Simulation summary

We ran SevenNet-0 (machine-learned potential) on Ga3Al2P4Sb in R3m, rhombohedral and found that its unit cell volume (hexagonal axes) is 666.2 Å³ and its number of formula units Z is 3.
We ran rev-vdW-DF2 on Ti3SiC4 in P-6m2 and found that its unit cell volume is 91.00 Å³ and its number of formula units Z is 1.
When NbCr2C2N in Amm2, orthorhombic is calculated with HSE06, the unit cell volume (Z = 2) is 107.4 Å³ and the volume per atom is 8.947 Å³.
When MgBeSe2 in I-42d, tetragonal is calculated with r2SCAN+rVV10, the unit cell volume is 338.2 Å³, the number of formula units Z is 4 and the volume per atom is 21.14 Å³.
When Al4P3As in R3m, rhombohedral is calculated with PBE, the unit cell volume (hexagonal axes) is 516.0 Å³, the number of formula units Z is 3 and the volume per atom is 21.50 Å³.
We ran HSE06 on Na4ZnWN4 in I222 and found that its unit cell volume is 288.8 Å³ and its number of formula units Z is 2.
When WReTe2 in Pm is calculated with LDA, the unit cell volume (12 atoms) is 304.7 Å³.
We ran r2SCAN on Sn2Si in P-3m1, trigonal and found that its unit cell volume is 179.7 Å³, its number of formula units Z is 2 and its volume per atom is 29.95 Å³.